Calculations on orthorhombic NbRuIn2Sn3 (Fmmm) with r2SCAN yield a volume of the conventional unit cell (280 atoms) of 6233 Å³.

With r²SCAN+U+rVV10, we obtain for triclinic CuSeO4 (P-1) a volume of the conventional unit cell (Z = 2) of 161.8 Å³.